| crystal | symmetry | theory | result |
|---|---|---|---|
| Ti2MoZr6N3 | C2/m | PET-MAD-S 1.6 (machine-learned potential) | unit-cell volume 405.5 Å³; number of atoms in the cell 24 |
| Hg2GeS4 | I-4 | r²SCAN | conventional cell volume 336.3 Å³; number of atoms in the cell 14; volume per atom 24.02 Å³ |
| NbSe2 | Cm | rVV10 | unit cell volume 137.2 Å³; number of atoms in the cell 6; volume per atom 22.86 Å³ |
| CaPb3 | Pm-3m | r²SCAN | unit cell volume (Z = 1) 119.2 Å³ |
| gamma-TiCu | - | r²SCAN+D3(BJ) | unit cell volume (Z = 2) 55.14 Å³ |
| CuAlTe2 | I-42d | r²SCAN+rVV10 | volume of the unit cell 432.3 Å³; number of formula units Z 4 |
| TaMo2C | P63/mmc | MACE-MPA-0 (machine-learned potential) | conventional cell volume (8 atoms) 112.5 Å³ |
| La3YSe4 | Pm-3m | vdW-DF | unit cell volume 233.1 Å³; number of atoms in the cell 8; volume per atom 29.14 Å³ |
| ordered CdSe0.4Te0.6 | I-4m2 | bond-order (force field) | cell volume V (20 atoms) 625.6 Å³ |
| BaAgBiSe3 | P21/m | PBEsol | cell volume 336.5 Å³; number of formula units Z 2 |
| Nb36Ga17SiC18 | P-6m2 | r²SCAN | volume of the conventional unit cell 1038 Å³; number of formula units Z 1; volume per atom 14.42 Å³ |
| MgCoNi2N | P4/mmm | r²SCAN | unit cell volume (5 atoms) 54.17 Å³ |
| Bi2S2Se | R3m | LDA | conventional cell volume (hexagonal axes) 378.3 Å³; number of formula units Z 3 |
| Sb4SeTe5 | P1 | r²SCAN+D3(BJ) | cell volume V 317.9 Å³; number of formula units Z 1 |
| YP12I3 | P-1 | r²SCAN+rVV10 | volume of the conventional unit cell 1642 Å³; number of atoms in the cell 64; volume per atom 25.65 Å³ |
| 1T-HfSe2 | P-3m1 | LDA | unit-cell volume (3 atoms) 69.42 Å³ |
| Mo2O2Br3Cl5 | P1 | r²SCAN+rVV10 | volume of the unit cell 290.0 Å³; number of formula units Z 1 |
| CsAu5 | P6/mmm | r²SCAN | unit cell volume 139.4 Å³; number of atoms in the cell 6; volume per atom 23.23 Å³ |
| MgZnI2 | P63/mmc | vdW-DF3-opt2 | cell volume V 322.8 Å³; number of formula units Z 2; volume per atom 40.35 Å³ |
| SrCa2Pd | Cmcm | BEEF-vdW | unit-cell volume (16 atoms) 555.7 Å³; volume per atom 34.73 Å³ |
| LaYCu4 | Immm | r²SCAN | unit cell volume 232.7 Å³; number of atoms in the cell 12 |
| MgZnSnO4 | Imma | MACE-MPA-0 (machine-learned potential) | unit-cell volume (Z = 4) 330.2 Å³ |
| SrCd4Ge3 | P4/mmm | HSE12s+SOC | unit-cell volume 191.5 Å³; number of atoms in the cell 8 |
| Ba6Pt2Zn | P-31m | r²SCAN | cell volume 421.8 Å³; number of atoms in the cell 9; volume per atom 46.87 Å³ |